Computed values

GaAl2N3 [I-4m2, #119], (001) in-plane biaxial strain of -3% by DFT (LDA) => hole mass (harmonic mean over directions) 0.601 m_e, energy relative to the unstrained cell 18.36 meV/atom, mean in-plane stress, positive in tension -9.422 GPa
C2H3P5O2 [P2_12_12_1, #19] by DFT (LDA) => hole mass (harmonic mean over directions) 1.963 m_e